Q: What does r2SCAN give for Co3Ge4Zr [Pm]?
A: The conventional cell volume is 116.2 Å³ and the number of formula units Z is 1.

Q: What does r2SCAN give for Ni3C [R-3c]?
A: The conventional cell volume (hexagonal axes, Z = 6) is 230.9 Å³.